| Formula | Symmetry | Theory | Average first-shell bond length around the Se site [Å] |
|---|---|---|---|
| InAlTeSe2 | Cm | rVV10 | 2.450 |